When SrMgZnGa2 (I-4m2) (at 2 GPa) is calculated with r2SCAN, the lattice constant a is 4.344 Å, the lattice constant c is 11.19 Å, the density is 4.982 g/cm³, the mean distance to the nearest neighbour is 2.732 Å, the shortest distance from Sr to its first shell of neighbours is 3.317 Å and the longest distance from Sr to its first shell of neighbours is 3.541 Å.

We ran r²SCAN+rVV10 on BaSn2Bi (Cmcm) and found that its mean Bader basin volume (Ba) is 29.8 Å³, its mean Bader basin volume (Sn) is 34.4 Å³ and its mean Bader basin volume (Bi) is 38.9 Å³.

In the lab, AlSb (F-43m) shows a bulk modulus of 59.4 GPa (300 K). We ran r2SCAN on AlSb (F-43m) and found that its bulk modulus is 56 GPa.

When n-type conduction in ReTe2 (P-1) is calculated with HSE06 + spin-orbit coupling, the highest power factor over relaxation time (300 K) is 10 ×10¹⁰ W/(m K² s), the highest power factor over relaxation time (600 K) is 20 ×10¹⁰ W/(m K² s) and the highest power factor over relaxation time (900 K) is 25 ×10¹⁰ W/(m K² s).

We ran HSE06 on Sc2Ni2Zn (Immm) (remark: doubtful: it includes the strain energy of another functional's geometry) and found that its energy of formation is -0.51 eV per atom.

We ran r2SCAN on BaCa2ZnO4 (Cmmm) and found that its density is 5.017 g/cm³, its mean distance to the nearest neighbour is 2.349 Å, its lattice constant a is 6.822 Å, its lattice constant b is 9.981 Å, its lattice constant c is 3.372 Å and its mean distance from Ca to its 6 nearest neighbours is 2.437 Å.

We ran r2SCAN on YTa7O19 (P-6c2) (at 300 K) and found that its frequency below which heat is carried (50%) is 44 cm-1 and its frequency below which heat is carried (90%) is 212 cm-1.

When Sr3WN4 (Pmn21) is calculated with r2SCAN (remark: signs depend on the cell's orientation), the Pockels coefficient (r33) is 5.01 pm/V, the Pockels coefficient (r23) is -2.16 pm/V, the Pockels coefficient (r13) is -2.06 pm/V, the Pockels coefficient (r51) is -1.58 pm/V and the Pockels coefficient (r42) is -1.22 pm/V.

We ran r²SCAN+U+rVV10 on C4H14N2O10Te2V2 (P-1) and found that its elastic constant (C24) is -6.4 GPa, its elastic constant (C25) is -5.3 GPa, its elastic constant (C26) is 0.1 GPa, its elastic constant (C34) is -6.5 GPa, its elastic constant (C35) is -0.3 GPa and its elastic constant (C36) is 4.4 GPa.

We ran HSE06 on CuGeAsS (Pca21) and found that its calculated band gap is 1.01 eV.

We ran r²SCAN and r²SCAN+rVV10 on SiSe (Cmc21) and found that its refractive indices for light polarised (along a) is 2.884, its refractive indices for light polarised (along b) is 2.423 and its refractive indices for light polarised (along c) is 2.957.

When F on the O site in AgAuO2 (P21/c) is calculated with r²SCAN with HSE06 band edges, the unpaired electrons (charge +1) is 0.00, the unpaired electrons (charge 0) is 1 and the unpaired electrons (charge -1) is 0.00.